First-principles data

band alignment in G0W0 (on r2SCAN's bands) gives an orthorhombic RbTaNb₂O₈(021) slab [Cmmm] (remark: the crystal distorts in a learned potential) a G0W0 ionization potential of the most stable surface of 7.04 eV and an E_vac − E_CBM (G_0W_0) of 3.98 eV.